First-principles data

monoclinic LaMg4RbAs4 (P2/m) by LAK → hole mass (harmonic mean over directions) 0.353 m_e
orthorhombic TiHfSi2 (Pmn2_1), (100) surface plane, thickness t = 5.5 Å by GGA-PBEsol → work function 4.0 eV